Formula & Symmetry & Functional & Result \\
\hline
AgZn$_{2}$GaS$_{4}$ & Pmn2$_{1}$ & r2SCAN+rVV10 & unit cell volume (16 atoms) 324.5 Å³; volume per atom 20.28 Å³ \\
Ni$_{2}$Mn$_{3}$O$_{8}$ & C2/m & HSE06 & unit cell volume 257.4 Å³; number of formula units Z 2 \\